Calculated properties

Ba₃PtTe₂ (Fddd, #70) by r2SCAN -> conventional cell volume (96 atoms) 3851 Å³
Ti₂C₃ (I-43d, #220) by PBE -> conventional cell volume (Z = 8) 380.0 Å³
plutonium (P6₃/mmc, #194) by r2SCAN -> conventional cell volume 203.0 Å³, number of atoms in the cell 8
CoNiIr₂ (I-4m2, #119) by r2SCAN -> conventional cell volume 100.2 Å³, number of formula units Z 2
vanadium aluminum carbide MAX phase by LDA -> conventional cell volume 91.91 Å³, number of formula units Z 2
BeAl2SiO6 (P21/c) by r2SCAN -> conventional cell volume 340.8 Å³, number of formula units Z 4
bismuth sulfide (R-3m, #166) by r²SCAN+D4 -> conventional cell volume (hexagonal axes) 395.7 Å³, number of formula units Z 3, volume per atom 26.38 Å³
HfF₂Br₂ (Cmmm, #65) by PBE+D3(BJ) -> conventional cell volume 282.2 Å³, number of formula units Z 2
Co₂₄Pt₅ (I-43m, #217) by r2SCAN -> conventional cell volume 674.5 Å³, number of formula units Z 2, volume per atom 11.63 Å³
Pb₂Mg₆Se₄Te₃S (Fmm2, #42) by HSE06 -> conventional cell volume (64 atoms) 2003 Å³
Ga₄TaNb₃O₁₆ (C2, #5) by MACE-MPA-0 (machine-learned potential) -> conventional cell volume 532.0 Å³, number of formula units Z 2, volume per atom 11.08 Å³
HfSn₅Se₁₂ (C2, #5) by PBE0 (remark: doubtful: it relaxed to a cell whose proportions differ from the given one's by over 8%) -> conventional cell volume 1344 Å³, number of formula units Z 2
Sc2Se3 (Immm) by LAK -> conventional cell volume 254.1 Å³, number of formula units Z 2
LaSc3N4 (P4/mmm) by PBEsol -> conventional cell volume (8 atoms) 104.9 Å³
Li₃Cu₂O₄ (C2/m, #12) by r2SCAN -> conventional cell volume 174.1 Å³, number of formula units Z 2
MnNi5Ga4 (P4/mmm) by SevenNet-0 (machine-learned potential) (remark: doubtful: it relaxed to a cell whose proportions differ from the given one's by over 8%) -> conventional cell volume 124.7 Å³, number of atoms in the cell 10, volume per atom 12.47 Å³